Computed values

[GGA-PBE] ZrSi4C5 (P3m1, no. 156): unit-cell volume = 116.2 Å³, number of formula units Z = 1
[GGA-PBE] LaOsSi3 (I4mm, no. 107): unit-cell volume (10 atoms) = 184.6 Å³, volume per atom = 18.46 Å³